CaCsP (P4/nmm, No. 129), at 4 GPa by DFT-PBEsol => volume per atom 29.5 Å3/atom
Cs5Np2F12 (P-1) by r2SCAN+U => volume per atom 22.0 Å3/atom
C13H9CdN5S5 (P-1) by r2SCAN+rVV10 => volume per atom 13.6 Å3/atom
Cu2FO2Rh (Pnma, No. 62) by DFT (r2SCAN) => volume per atom 12.3 Å3/atom